First-principles data

We ran r2SCAN meta-GGA on ZnZr4GeC2 (space group P-6m2, #187) and found that its colour CIELAB (L*) is 75, its colour CIELAB (a*) is 0.00, its colour CIELAB (b*) is 6 and its colour CIELAB (C*) is 6.
When Ga2Zn3 (space group R-3m, #166) is calculated with r2SCAN meta-GGA, the colour CIELAB (L*) is 96, the colour CIELAB (a*) is 0.00, the colour CIELAB (b*) is 0.00 and the colour CIELAB (C*) is 0.00.
When Co4EuCeSi4 (space group P4/mmm, #123) is calculated with r2SCAN meta-GGA, the colour CIELAB (L*) is 74, the colour CIELAB (a*) is 0.00, the colour CIELAB (b*) is 11 and the colour CIELAB (C*) is 11.
We ran r2SCAN+rVV10 on In2Sc3Se6 (space group C2/m, #12) and found that its colour CIELAB (L*) is 64, its colour CIELAB (a*) is 0.00, its colour CIELAB (b*) is -8 and its colour CIELAB (C*) is 8.
We ran r2SCAN meta-GGA on SnRh4Y5 (space group P4/mmm, #123) and found that its colour CIELAB (L*) is 73, its colour CIELAB (a*) is 3, its colour CIELAB (b*) is 5 and its colour CIELAB (C*) is 6.
When Nb2PtGa (space group Pmmm) is calculated with r2SCAN meta-GGA, the colour CIELAB (L*) is 80, the colour CIELAB (a*) is -1, the colour CIELAB (b*) is 0.00 and the colour CIELAB (C*) is 1.
When La2CuZnSi2 (space group P-6m2) is calculated with r2SCAN meta-GGA, the colour CIELAB (L*) is 73, the colour CIELAB (a*) is 4, the colour CIELAB (b*) is 5 and the colour CIELAB (C*) is 6.
When Ga4RuNi3Y2 (space group P-4m2, #115) is calculated with r2SCAN meta-GGA, the colour CIELAB (L*) is 80, the colour CIELAB (a*) is -1, the colour CIELAB (b*) is 8 and the colour CIELAB (C*) is 8.
When PtIrGe2 (space group P2_1/m, #11) is calculated with r2SCAN meta-GGA, the colour CIELAB (L*) is 74, the colour CIELAB (a*) is 1, the colour CIELAB (b*) is 0.00 and the colour CIELAB (C*) is 1.
When La3RuIn3Ge2 (space group P-62m) is calculated with r2SCAN meta-GGA, the colour CIELAB (L*) is 77, the colour CIELAB (a*) is -1, the colour CIELAB (b*) is -3 and the colour CIELAB (C*) is 3.
When MgBi2 (space group Cmcm) is calculated with r2SCAN+rVV10, the colour CIELAB (L*) is 86, the colour CIELAB (a*) is 0.00, the colour CIELAB (b*) is 5 and the colour CIELAB (C*) is 5.
We ran r2SCAN meta-GGA on ZnZr2Ge2 (space group C2/m, #12) and found that its colour CIELAB (L*) is 76, its colour CIELAB (a*) is 0.00, its colour CIELAB (b*) is 3 and its colour CIELAB (C*) is 3.
We ran r2SCAN+rVV10 on carbon (space group Fmmm, #69) and found that its colour CIELAB (L*) is 56, its colour CIELAB (a*) is 1, its colour CIELAB (b*) is 1 and its colour CIELAB (C*) is 1.
When Cr4ZnGeC2 (space group P-6m2) is calculated with r2SCAN meta-GGA, the colour CIELAB (L*) is 75, the colour CIELAB (a*) is 3, the colour CIELAB (b*) is 2 and the colour CIELAB (C*) is 4.
We ran r2SCAN meta-GGA on Ag3Ni2Sc3 (space group P-62m, #189) and found that its colour CIELAB (L*) is 78, its colour CIELAB (a*) is 0.00, its colour CIELAB (b*) is 6 and its colour CIELAB (C*) is 6.
When GaRu4Mn2Ge (space group R-3m, #166) is calculated with r2SCAN meta-GGA, the colour CIELAB (L*) is 79, the colour CIELAB (a*) is -1, the colour CIELAB (b*) is -1 and the colour CIELAB (C*) is 1.